DSH predicts that In2ZnGeO6 (space group R3) has a theoretical largest energy gap near the Fermi level of 4.369 eV and a theoretical energy of the lowest unoccupied state relative to the highest occupied state of 4.369 eV.

HSEsol gives chalcopyrite magnesium silicon phosphide (space group I-42d) a static dielectric constant κ of 10.

r2SCAN predicts that Mn3C2 (space group R-3c) has an interband part of Im ε(ω) at a photon energy of 3 eV of 14 and an interband part of Im ε(ω) at a photon energy of 5 eV of 12.

r2SCAN+U gives Ni2Te3O8 (space group C2/c) an enthalpy of formation of -1.2 eV/atom.

r2SCAN+U predicts that Mn2SbO2(AsO4) (space group Pnma) has a maximum local moment m_max of 4.12 μ_B, a saturation magnetic polarisation J_s of 0.00 T and a min(E_non-FM) − E_FM of -7 meV per magnetic atom.

SevenNet-l3i5 (machine-learned potential) predicts that Ni3Pd3Co2 (space group Pmmm) (remark: without LO-TO splitting) has a highest phonon wavenumber at q = 0 (without LO–TO splitting) of 260 cm^-1.

PBEsol predicts that NiCoAl4 (space group P2/m) has a cell volume per atom of 13 Å³ per atom.

r2SCAN+rVV10 with HSE06 band edges gives F_Se in CsAsSe2 (space group Pbca) (site 8c at 0.14 0.03 0.42) an E(0/-1) - E_VBM of 1.21 eV and an E_CBM - E(0/-1) of 0.79 eV.

r2SCAN+rVV10 gives a δ-NbN(100)/cubic GaAs(110) stack (remark: this method failed a lab check: work of separation) a work of separation W_sep of 1.17 J/m².

r2SCAN predicts that IrMo (space group P4/mmm) has a net magnetization of 0.0 Bohr magnetons per atom.

r2SCAN + SOC gives Ca4NH5 (space group Immm) a r²SCAN bandgap including SOC of 1.76 eV.

r2SCAN+rVV10 predicts that CaNi (space group R-3m) (remark: metallic, and in good metals electrons carry most of the heat) has a K/G of 2.13, a longitudinal sound velocity of 4.12 km s⁻¹, a speed of sound (transverse waves) of 2.21 km s⁻¹, an average speed of sound of 2.47 km s⁻¹, a θ_D of 254 K and a minimum lattice thermal conductivity of 0.57 W/m·K.

HSE06 + SOC predicts that CB electrons in Zn7P10 (space group Fdd2) has a thermopower S with 1e+18 carriers/cm³ at 900 K of -657 μV K⁻¹, a thermopower S with 1e+19 carriers/cm³ at 900 K of -459 μV K⁻¹, a thermopower S with 1e+20 carriers/cm³ at 900 K of -265 μV K⁻¹ and a thermopower S with 1e+21 carriers/cm³ at 900 K of -101 μV K⁻¹.

r2SCAN predicts that ZnNd2BaS5 (space group I4/mcm) has an average vibrational frequency of the barium atoms of 74 cm^-1, an average vibrational frequency of the neodymium atoms of 108 cm^-1, an average vibrational frequency of the zinc atoms of 159 cm^-1 and an average vibrational frequency of the sulfur atoms of 213 cm^-1.

r2SCAN gives CrMgSr2N4 (space group Pmmn) (remark: elastically unstable) an elastic constant C44 of -47.6 GPa, an elastic constant C55 of 41.7 GPa and an elastic constant C66 of 66.8 GPa.

HSE06 + SOC gives positive charge carriers (holes) in ordered Ba1.5Sr1.5SbN (space group P6_3/mmc) a peak τ-scaled power factor σS²/τ at room temperature under the constraint abs(S) ≥ 100 μV K⁻¹ of 3.1 ×10¹⁰ W/(m K² s).